Within r2SCAN, Rb2Na(O2)4 (space group C2/m, monoclinic) is found to have a number of 4p electrons per rubidium atom in filled states of 6.0, a mean energy of the filled rubidium 4p states measured from the Fermi level of -10.83 eV, a number of 2p electrons per oxygen atom in filled states of 4.1 and a mean energy of the filled oxygen 2p states measured from the Fermi level of -5.24 eV.
HoRu4B4 (space group I4_1/acd, tetragonal) was studied in r2SCAN, where its formation energy per atom equals -0.5 eV/atom.
HgZnO2 (space group I-42d) was studied in r2SCAN, where its Re(ε) at 633 nm equals 4.3 and its imaginary part of the relative permittivity at 633 nm equals 2.8.
FrAmCl3 (space group I4/mcm) was studied in HSE06, where its calculated E_g^dir equals 1.93 eV.
Within PBEsol, Cu3SbTe4 (space group I-42m, tetragonal) is found to have an atomic volume of 27 Å^3/atom.
Ca4AgZn3 (space group R-3m, rhombohedral) was studied in r2SCAN, where its mean ε2 over 800–2500 nm (interband only, no Drude term) equals 11.
Na2CaGeCl6 (space group R3) was studied in HSE06, where its calculated bandgap equals 5.1 eV.
LaAuSn (space group P6_3mc, hexagonal) (+2% biaxial (0001) strain at constant perpendicular cell length) was studied in r2SCAN (remark: without LO-TO splitting), where its highest optical phonon frequency at Γ equals 138 1/cm.
Within r²SCAN + SOC, n-type carriers in SrZn2P2 (space group P-3m1, trigonal) (remark: The undoped crystal's own electrons and holes change the coefficient by 10 μV/K or more up to 10¹⁸ per cm³ at 900 K, and the second set's often at heavier doping and lower temperature too. Those values hang on the gap, and on giving electrons and holes the same relaxation time. r2SCAN usually makes a gap too narrow. HSE06 gives these bands a gap of 1.45 eV) is found to have a maximum power factor per unit relaxation time (PF/τ) at 300 K of 20 ×10¹⁰ W/(m K² s), a maximum power factor per unit relaxation time (PF/τ) at 600 K of 60 ×10¹⁰ W/(m K² s) and a maximum power factor per unit relaxation time (PF/τ) at 900 K of 100 ×10¹⁰ W/(m K² s).
Within r²SCAN with HSE06 band edges, O_F in LiTiF5 (space group C2/c, monoclinic) (site multiplicity 4, Wyckoff letter e, coordinates 0 0.93 0.25) (remark: further charges may be stable) is found to have a double donor level (2+/+) above E_v of 0.99 eV, a double donor level (2+/+) below E_c of 5.38 eV, a donor level (+/0) above E_v of 1.74 eV, a donor level (+/0) below E_c of 4.63 eV, an acceptor level (0/−) above E_v of 2.65 eV and an acceptor level (0/−) below E_c of 3.72 eV.
MnGa (space group P2_1, monoclinic) was studied in r2SCAN, where its density equals 6.95 g/cc, its formation energy with respect to competing phases equals 103 meV/atom, its E_coh equals 3.17 eV/atom and its density of states at the Fermi level equals 0.54 per eV per atom.
Within r2SCAN, Ba2CuO2Cl (space group R-3m, rhombohedral) is found to have a frequency of the highest polar LO mode of 683 1/cm.
Within r2SCAN, CsTiI3 (space group P6_3/mmc, hexagonal) ((10-10) biaxial strain, ε = +1%) is found to have a DOS near E_F (about ±0.2 eV) of 0.796 states/eV per atom, a spin polarisation near the Fermi level of 99.99 % and a maximum local spin moment of 1.359 μ_B.
Within PBEsol, the (1 1 0) surface of Y2NiZn (space group Fm-3m, cubic) (d_slab = 9.7 Å) is found to have a calculated bandgap of 0.0 eV.
CaMgIn (space group P6_3/mmc, hexagonal) was studied in r2SCAN, where its nearest-neighbour Mg–In distance equals 2.92 Å and its nearest-neighbour Ca–Mg distance equals 3.44 Å.
Within r²SCAN+rVV10, NaCd2GaTe4 (space group I-42m, tetragonal) is found to have an energy above the convex hull of 27 meV/atom, an E_coh of 2.69 eV/atom, a density of 5.04 g/cc and a ΔH_f (incl. SOC) of -0.578 eV/atom.